Calculated properties

DFT (LDA) run on Sr2Ca2Zn3(0001) surface in No. 166, t_film = 8.8 Å finished: D(E) averaged from about 0.2 eV below to about 0.2 eV above E_F = 0.828 states/eV per atom
DFT (LDA) run on Hf7Mo in P4/mmm finished: D(E) averaged from about 0.2 eV below to about 0.2 eV above E_F = 1.437 states/eV per atom
hybrid DFT (HSE06) run on Ta3Ni4 in No. 139, +0.8% equibiaxial strain in (110) finished: D(E) averaged from about 0.2 eV below to about 0.2 eV above E_F = 0.347 states/eV per atom
DFT (r2SCAN) run on Mg2NiCu(110) surface in No. 225, t_film = 8.7 Å finished: D(E) averaged from about 0.2 eV below to about 0.2 eV above E_F = 0.484 states/eV per atom
rVV10 run on Co3Si in No. 194, +2.4% strain along the [0001] axis, no transverse cell relaxation finished: D(E) averaged from about 0.2 eV below to about 0.2 eV above E_F = 1.215 states/eV per atom, strain-induced change in total energy = 8.153 meV atom⁻¹, tension-positive uniaxial stress = 10.34 GPa
DFT (r2SCAN) run on MgCu8 in No. 139 finished: D(E) averaged from about 0.2 eV below to about 0.2 eV above E_F = 0.289 states/eV per atom
SCAN+rVV10 run on Si3Ge in Fm-3m (remark: doubtful: the k-mesh, or the interpolation on it, may be too coarse) finished: D(E) averaged from about 0.2 eV below to about 0.2 eV above E_F = 0.440 states/eV per atom, Fermi velocity averaged over the Fermi surface = 15.29 10⁵ m/s
DFT (r2SCAN) run on Nb2PdS4 in No. 12 finished: D(E) averaged from about 0.2 eV below to about 0.2 eV above E_F = 0.489 states/eV per atom, arithmetic mean of the Voigt and Reuss shear moduli = 25.87 GPa, Young's modulus (Voigt–Reuss–Hill average) = 70.93 GPa, ν_VRH = 0.371, longitudinal acoustic velocity (polycrystalline average) = 4.731 km s⁻¹, polycrystalline transverse sound velocity = 2.143 km s⁻¹
mTASK run on CuIn2Bi in No. 160 finished: D(E) averaged from about 0.2 eV below to about 0.2 eV above E_F = 0.388 states/eV per atom, Fermi velocity averaged over the Fermi surface = 9.886 10⁵ m/s
DFT-PBEsol run on Fe (elemental iron) in No. 225, applied [001]–[110] shear of +2.4% finished: D(E) averaged from about 0.2 eV below to about 0.2 eV above E_F = 1.592 states/eV per atom, Fermi velocity averaged over the Fermi surface = 3.832 10⁵ m/s, degree of spin polarisation around E_F = -8.54 %, highest spin moment of any atom = 0.485 μB, strain-induced change in total energy = 5.181 meV atom⁻¹, shearing stress (τ) = 6.447 GPa [observed: unstrained Fe (fcc, Fm-3m): ordered moment 0.7 μB (for Fe, metastable fcc phase)]
PBEsol+SOC run on U3RuRh2Sn3 in No. 174, +1.5% (0001) biaxial strain, out-of-plane dimension fixed finished: D(E) averaged from about 0.2 eV below to about 0.2 eV above E_F = 1.727 states/eV per atom, highest spin moment of any atom = 1.578 μB, maximum absolute site-resolved orbital moment m_orb = 2.312 μB
TPSS run on RhPt4Al5 in No. 83 (remark: doubtful) finished: D(E) averaged from about 0.2 eV below to about 0.2 eV above E_F = 0.321 states/eV per atom